When MgSb2I2 (space group R-3m) (temperature: 300, bands: hse06, carriers: holes, doping: 19) is calculated with AMSET (r²SCAN's bands fitted to HSE06's, with spin-orbit coupling), the 1/τ_POP (holes, pure crystal, 300 K) is 52.0 per ps and the S (AMSET, p = 10¹⁹ cm⁻³, T = 300 K) is 271 μV K⁻¹.